Simulation summary

Cu2CdGeTe2S2 [C2], S vacancy, in the growth that favours it most
functional: r2SCAN with HSE06 band edges
remark: further charges may be stable
defect formation energy with EF halfway between the VBM and CBM: 1.23 eV

monoclinic AgSnO(AsO4) [No. 15], Sn_Ag, assuming phase equilibrium with the bulk decomposition products
functional: r2SCAN with HSE06 band edges
remark: further charges may be stable
defect formation energy with EF halfway between the VBM and CBM: 1.89 eV

tetragonal Cu2MgSiS4 [No. 121], Mg_Cu, optimal growth conditions for forming the defect
functional: r2SCAN with HSE06 band edges
defect formation energy with EF halfway between the VBM and CBM: 1.27 eV

orthorhombic Cd4Se3S [No. 31], v_S, optimal growth conditions for forming the defect
functional: r2SCAN+rVV10 with HSE06 band edges
remark: further charges may be stable
defect formation energy with EF halfway between the VBM and CBM: 1.15 eV

cubic Mg3Si6P8 [No. 212], C_P, Wyckoff position 8c at (0.35, 0.35, 0.35), growth conditions giving the defect its lowest formation energy
functional: r2SCAN with HSE06 band edges
defect formation energy with EF halfway between the VBM and CBM: 2.31 eV

monoclinic InGa3N4 [No. 8], v_In, assuming phase equilibrium with the bulk decomposition products
functional: r2SCAN with HSE06 band edges
remark: further charges may be stable
defect formation energy with EF halfway between the VBM and CBM: 5.80 eV

ZrW2O8 [P213], Al on Zr's site, in the growth that favours it most
functional: r2SCAN with HSE06 band edges
remark: further charges may be stable
defect formation energy with EF halfway between the VBM and CBM: 1.08 eV

orthorhombic BaB2Se4 [No. 66], Br_Se, position 8l, fractional coordinates 0.25, 0.89, 0, optimal growth conditions for incorporating the defect
functional: r2SCAN+rVV10 with HSE06 band edges
defect formation energy with EF halfway between the VBM and CBM: 1.77 eV

tetragonal Cd5TeS4 [No. 119], Te_S, Wyckoff position 4f (0, 0.5, 0.64), growth conditions most favorable for the defect
functional: r2SCAN+rVV10 with HSE06 band edges
defect formation energy with EF halfway between the VBM and CBM: 0.11 eV

tetragonal AgCd2AlS4 [No. 121], v_Al, optimal growth conditions for forming the defect
functional: r2SCAN with HSE06 band edges
remark: further charges may be stable
defect formation energy with EF halfway between the VBM and CBM: 2.56 eV

monoclinic Mg2C3 [No. 12], B_C, lattice site 2a (0 0 0), growth environment most favourable for its incorporation
functional: r2SCAN with HSE06 band edges
remark: further charges may be stable
defect formation energy with EF halfway between the VBM and CBM: 0.22 eV

Al2(CN2)3 [R-3c], Al vacancy, in equilibrium with the phases into which the crystal would decompose
functional: r2SCAN with HSE06 band edges
defect formation energy with EF halfway between the VBM and CBM: 4.53 eV